When MgAgGa3 (P21/m, #11) is calculated with r2SCAN meta-GGA, the energy above the hull (EAH) is 53 meV atom⁻¹, the cohesive energy is 2.67 eV per atom, the total density of states (TDOS) at E_F is 0.26 per eV per atom, the bare electronic specific heat coefficient γ is 3.05 mJ/(mol K²) and the theoretical density is 6.29 g/cm^3.

We ran r2SCAN meta-GGA on RhPd8Zn2 (C2/m, #12) and found that its energy above the hull (EAH) is 42 meV atom⁻¹, its cohesive energy is 3.97 eV per atom, its total density of states (TDOS) at E_F is 0.97 per eV per atom, its bare electronic specific heat coefficient γ is 25.1 mJ/(mol K²) and its theoretical density is 11.27 g/cm^3.